{"compound": "trigonal SiP4Se7", "space_group": "P-3m1, no. 164", "method": "BEEF-vdW", "modulus of rigidity (Hill average) [GPa]": 11.08, "isotropic Young's modulus in the Voigt–Reuss–Hill (VRH) scheme [GPa]": 27.83, "elastic constant C11 [GPa]": 88.92, "elastic constant C12 [GPa]": 42.69, "elastic constant C13 [GPa]": 4.94, "elastic constant C33 [GPa]": 6.00}
{"compound": "rhombohedral TiBaP2", "space_group": "R-3m, no. 166", "method": "PET-MAD-S 1.6 (machine-learned potential)", "modulus of rigidity (Hill average) [GPa]": 48.78, "isotropic Young's modulus in the Voigt–Reuss–Hill (VRH) scheme [GPa]": 119.9, "elastic constant C11 [GPa]": 126.2, "elastic constant C12 [GPa]": 35.37, "elastic constant C13 [GPa]": 45.38, "elastic constant C33 [GPa]": 166.9}
{"compound": "tetragonal Au5RhCr2", "space_group": "I4/mmm, no. 139", "method": "PET-OMat-S (machine-learned potential)", "modulus of rigidity (Hill average) [GPa]": 36.21, "isotropic Young's modulus in the Voigt–Reuss–Hill (VRH) scheme [GPa]": 98.94, "elastic constant C11 [GPa]": 168.7, "elastic constant C12 [GPa]": 89.61, "elastic constant C13 [GPa]": 110.5, "elastic constant C33 [GPa]": 149.5}
{"compound": "cubic Fe7Ge", "space_group": "Fm-3m, no. 225", "method": "SevenNet-l3i5 (machine-learned potential)", "modulus of rigidity (Hill average) [GPa]": 29.77, "isotropic Young's modulus in the Voigt–Reuss–Hill (VRH) scheme [GPa]": 84.13, "elastic constant C11 [GPa]": 166.8, "elastic constant C12 [GPa]": 158.5, "elastic constant C44 [GPa]": 80.38, "Poisson's ratio νH in the Hill approximation": 0.413}